First-principles data

| crystal | space group | functional | remark | maximum local magnetic moment [μ_B] | Js [T] | abs((N_↑ − N_↓)/(N_↑ + N_↓)) at EF [%] |
|---|---|---|---|---|---|---|
| IrO3Ru | P2_1/m, #11 | r2SCAN meta-GGA | the magnetic order is undecided | 0.95 | 0.05 | 41 |